Computed values

Formula; Space group; Case; Theory; Remark; Result
Cr7Mo; I4/mmm; +2% equibiaxial strain in (001), other strain components zero; DFT-HSE06; -; lowest optical phonon frequency at Γ (imaginary shown as negative) -58.15 1/cm
NaAcCr2O8; I-4m2; -; DFT-r2SCAN; -; E(VB) − E(VB−1) 0.00 eV
ordered In0.8Al0.2P0.8Sb0.2; Imm2; +3% (001) biaxial strain; MS0; -; "E_onset (α = 10 μm⁻¹) 2.120 eV; R at 589 nm 33.52 %; index of refraction n for 589 nm light 3.690; index of refraction n for 193 nm light 1.292; optical extinction coefficient at a wavelength of 193 nm 2.417"
Cl6InNaTa; P-31c; -; r²SCAN+rVV10; -; "convex hull distance ΔE_hull 99 meV per atom; E_coh per atom 3.77 eV atom⁻¹; density 3.45 g/cm^3; E_form (SOC) -1.543 eV atom⁻¹"
Ag10In3; P63/m; -; DFT-r2SCAN; -; density of states at the Fermi energy 0.29 per eV per atom
CaScSn6; P4/mmm; -; DFT-r2SCAN; -; "3d-projected electron count per Sc site in the occupied bands 1.9; DOS-weighted average of E − E_F over occupied Sc 3d states -2.05 eV; 5s-projected electron count per Sn site in the occupied bands 1.6; DOS-weighted average of E − E_F over occupied Sn 5s states -7.07 eV; 5p-projected electron count per Sn site in the occupied bands 2.7; DOS-weighted average of E − E_F over occupied Sn 5p states -3.30 eV"
ordered In0.2Al0.8P0.8As0.2; R3m; -; GFN1-xTB (tight binding); -; mean atomic volume 22.4 Å³ per atom
beta-Ga2O3; C2/m; Al on Ga's site next to a vacancy of Ga; DFT-HSE06; "the host may rearrange around Al_Ga–v_Ga(-2); Al_Ga–v_Ga can rearrange into a lower defect"; total magnetisation (charge state -2) 1 Bohr magnetons